Q: What does r2SCAN meta-GGA give for LaCu<sub>2</sub>PuO<sub>2</sub>S<sub>2</sub> (#99)?
A: The magnetic polarization J is 0.44 T.

Q: What does r²SCAN+rVV10 give for LiAg2CeCl8 (P2/m, monoclinic)?
A: The magnetic polarization J is 0.040 T.

Q: What does r2SCAN meta-GGA give for NbFe4Cu (F-43m)?
A: The magnetic polarization J is 1.17 T and the spin polarization at the Fermi level is -61 %.

Q: What does r2SCAN meta-GGA give for the Cr-Fe-Al compound CrFe<sub>5</sub>Al<sub>2</sub> (#139)?
A: The magnetic polarization J is 1.12 T and the spin polarization at the Fermi level is -6 %.

Task: estimate the r2SCAN meta-GGA result for the Ni-Pd-Pt compound Ni<sub>2</sub>Pd<sub>5</sub>Pt<sub>2</sub> (#12).
Answer: magnetic polarization J 0.39 T and spin polarization at the Fermi level -56 %

Task: estimate the r²SCAN+U result for KCr(CO<sub>3</sub>)(PO<sub>4</sub>) (#4).
Answer: magnetic polarization J 0.16 T

Q: What does r²SCAN+rVV10 give for C4H4N2NiO10V4 (Cmcm)?
A: The magnetic polarization J is 0.17 T.

Task: estimate the r2SCAN meta-GGA result for Zr2CoRu (P4/mmm).
Answer: magnetic polarization J 0.19 T and spin polarization at the Fermi level 61 %

Task: estimate the r2SCAN meta-GGA result for V2CrCo (P4/mmm).
Answer: magnetic polarization J 0.29 T and spin polarization at the Fermi level 75 %

Task: estimate the r²SCAN+U result for silver bismuth copper oxide (AgBiCuO<sub>4</sub>) (#74).
Answer: magnetic polarization J 0.12 T and spin polarization at the Fermi level -6 %

Task: estimate the r2SCAN meta-GGA result for the Co-Pd-Pt compound Co<sub>4</sub>PdPt<sub>3</sub> (#12).
Answer: magnetic polarization J 1.03 T and spin polarization at the Fermi level -56 %

Q: What does r2SCAN meta-GGA give for yttrium ruthenium fluoride (YRuF<sub>6</sub>) (#148)?
A: The magnetic polarization J is 0.095 T.

Q: What does r²SCAN+U give for Tl3WF7 (R3m)?
A: The magnetic polarization J is 0.11 T.

Q: What does r2SCAN meta-GGA give for potassium rhenium oxide (K<sub>4</sub>ReO<sub>5</sub>) (#79)?
A: The magnetic polarization J is 0.066 T.

Q: What does r2SCAN meta-GGA give for La3Zn2Al (P4/mmm)?
A: The magnetic polarization J is 0.026 T and the spin polarization at the Fermi level is 9 %.

Task: estimate the r²SCAN+U result for potassium mercury neptunium chloride (KHg<sub>2</sub>Np<sub>3</sub>Cl<sub>12</sub>) (#12).
Answer: magnetic polarization J 0.14 T

Q: What does r²SCAN+rVV10 give for Pu3BrCl7 (P3m1)?
A: The magnetic polarization J is 0.51 T and the spin polarization at the Fermi level is 100 %.

Q: What does r2SCAN meta-GGA give for manganese aluminum chromium sulfide (MnAlCr<sub>4</sub>S<sub>8</sub>) (#216)?
A: The magnetic polarization J is 0.36 T and the spin polarization at the Fermi level is 90 %.

Q: What does r²SCAN+U give for alpha-KMo<sub>2</sub>O<sub>2</sub>(PO<sub>4</sub>)(P<sub>2</sub>O<sub>7</sub>)?
A: The magnetic polarization J is 0.086 T.

Q: What does r2SCAN meta-GGA give for Y2CoNi3P4 (P-4m2)?
A: The magnetic polarization J is 0.12 T and the spin polarization at the Fermi level is 36 %.

Task: estimate the r2SCAN meta-GGA result for yttrium rhodium sulfide (Y<sub>6</sub>Rh<sub>2</sub>S) (#14).
Answer: magnetic polarization J 0.052 T and spin polarization at the Fermi level 5 %

Q: What does r²SCAN+U give for sodium manganese vanadium oxide (NaMn<sub>3</sub>V<sub>4</sub>O<sub>12</sub>) (#12)?
A: The magnetic polarization J is 1.05 T and the spin polarization at the Fermi level is 100 %.

Task: estimate the r²SCAN+U result for Co2CrTi3(PO4)6 (R3).
Answer: magnetic polarization J 0.27 T

Q: What does r2SCAN meta-GGA give for SrLa4Mg5 (P4/mmm)?
A: The magnetic polarization J is 0.007 T and the spin polarization at the Fermi level is 21 %.